Calculated properties

arsenic monosulfide (AsS) (#225); PBE; unit-cell volume 154.2 Å³; number of atoms in the cell 8
delafossite CoPdO2 (R-3m); PET-OMAD-S (machine-learned potential); unit-cell volume (hexagonal axes, 12 atoms) 120.8 Å³; volume per atom 10.06 Å³
HfNi₂Sb (#194); r2SCAN; unit-cell volume 124.1 Å³; number of atoms in the cell 8
YBiSe3 (Pnma); r2SCAN+rVV10; unit-cell volume 525.4 Å³; number of atoms in the cell 20; volume per atom 26.27 Å³